With PBEsol, we obtain for AsIn2P (Pmc2_1, #26) an energy relative to the Cm ordering of -2.305 meV atom⁻¹.
Calculations on MgHgSe2 (Cm) with HSEsol (remark: doubtful: it includes the strain energy of another functional's geometry) yield an energy relative to the Cm ordering of 1.600 meV atom⁻¹.